{"formula": "Zr₂La₂O₇ pyrochlore", "case": "aluminum atom occupying a zirconium lattice site (Al_Zr), in the growth regime where the defect forms most readily", "xc": "r²SCAN with HSE06 band edges", "formation energy at the VBM for charge state +3 [eV]": -1.02, "formation energy at the VBM for charge state -1 [eV]": 3.75}
{"formula": "YGaS3", "sg": "Ama2", "case": "Pm on Y's site, in the growth that favours it most", "xc": "r²SCAN+rVV10 with HSE06 band edges", "formation energy at the VBM for charge state +2 [eV]": 0.37, "formation energy at the VBM for charge state +1 [eV]": 0.15, "formation energy at the VBM for charge state 0 [eV]": 0.30}
{"formula": "CdMgSi₂P₄", "sg": "I-4", "case": "silicon on the magnesium site (Si_Mg), in the growth regime where the defect forms most readily", "xc": "r²SCAN with HSE06 band edges", "formation energy at the VBM for charge state +2 [eV]": -1.09, "formation energy at the VBM for charge state +1 [eV]": 0.16, "formation energy at the VBM for charge state 0 [eV]": 1.79, "formation energy at the VBM for charge state -1 [eV]": 4.29, "formation energy at the VBM for charge state -2 [eV]": 6.96}
{"formula": "TiAs₂O₇", "sg": "C2/c", "case": "molybdenum atom occupying an arsenic lattice site (Mo_As), in the growth regime where the defect forms most readily", "xc": "r²SCAN with HSE06 band edges", "remark": "further charges may be stable", "formation energy at the VBM for charge state +1 [eV]": -2.61, "formation energy at the VBM for charge state 0 [eV]": 1.15, "formation energy at the VBM for charge state -1 [eV]": 4.92, "formation energy at the VBM for charge state -2 [eV]": 8.73, "formation energy at the VBM for charge state -3 [eV]": 12.87}
{"formula": "Cs3B6H12Se4Br", "sg": "P63mc", "case": "F on Se's site, site 6c at 0.23 0.77 0.6, in equilibrium with the phases into which the crystal would decompose", "xc": "r²SCAN with HSE06 band edges", "formation energy at the VBM for charge state +1 [eV]": 0.96, "formation energy at the VBM for charge state 0 [eV]": 2.52, "formation energy at the VBM for charge state -1 [eV]": 4.97}
{"formula": "SbOF3", "sg": "P-1", "case": "interstitial F, in equilibrium with the phases into which the crystal would decompose", "xc": "r²SCAN+rVV10 with HSE06 band edges", "formation energy at the VBM for charge state 0 [eV]": 2.50, "formation energy at the VBM for charge state -1 [eV]": 4.52}
{"formula": "tetragonal YOF", "case": "zirconium atom occupying an yttrium lattice site (Zr_Y), in the growth regime where the defect forms most readily", "xc": "r²SCAN with HSE06 band edges", "formation energy at the VBM for charge state +1 [eV]": -3.67, "formation energy at the VBM for charge state 0 [eV]": 1.45, "formation energy at the VBM for charge state -1 [eV]": 7.19}
{"formula": "GeSi₂O₆", "sg": "C2/c", "case": "chlorine atom occupying an oxygen lattice site (Cl_O), 8f (0.11, 0.12, 0.55), growth conditions giving the lowest defect formation energy", "xc": "r²SCAN with HSE06 band edges", "formation energy at the VBM for charge state +1 [eV]": -1.56, "formation energy at the VBM for charge state 0 [eV]": 2.44, "formation energy at the VBM for charge state -1 [eV]": 6.94}